Simulation summary

[rev-vdW-DF2] WMoSb2Cl2 (P-6m2): unit cell volume = 126.8 Å³, number of atoms in the cell = 6
[r²SCAN+rVV10] MgBeTe2 (I-42d): unit cell volume (Z = 4) = 439.0 Å³
[PBEsol] In2GaAsSb2 (Imm2): unit cell volume (Z = 2) = 291.9 Å³
[r²SCAN] TiFeOs2Al2 (P-3m1): unit cell volume = 81.72 Å³, number of atoms in the cell = 6
[PBEsol] Cd7Se6Te (R3m): unit cell volume (hexagonal axes, 42 atoms) = 1220 Å³
[PBEsol] PtCo2Ni2Al5 (Cm): unit cell volume = 242.5 Å³, number of atoms in the cell = 20, volume per atom = 12.13 Å³
[PBEsol] HfTi3O8 (P2): unit cell volume = 127.5 Å³, number of atoms in the cell = 12, volume per atom = 10.62 Å³
[PBEsol] Ba2MnVO6 (P4/mmm): unit cell volume = 118.3 Å³, number of atoms in the cell = 10, volume per atom = 11.83 Å³
[r²SCAN+rVV10] NiMo2S4 (P-3m1): unit cell volume = 110.0 Å³, number of formula units Z = 1
[r²SCAN] RbGaPH (P3m1): unit cell volume = 85.33 Å³, number of atoms in the cell = 4
[r²SCAN] PaTi4S8 (R-3m): unit cell volume (hexagonal axes, 39 atoms) = 780.4 Å³, volume per atom = 20.01 Å³
[r²SCAN+D3(BJ)] C6F4I2 (P2_1/c): unit cell volume = 422.8 Å³, number of atoms in the cell = 24, volume per atom = 17.62 Å³
[PBEsol+D3(BJ)] CaBiS2F (P4/nmm): unit cell volume = 205.7 Å³, number of formula units Z = 2, volume per atom = 20.57 Å³
[PBEsol] Cu2As (P4/nmm): unit cell volume (6 atoms) = 82.09 Å³, volume per atom = 13.68 Å³
[r²SCAN] Zr4MoW3Si4 (C2/m): unit cell volume = 414.5 Å³, number of formula units Z = 2, volume per atom = 17.27 Å³
[PBEsol] TaTiGe2Si2 (F222): unit cell volume = 356.2 Å³, number of formula units Z = 4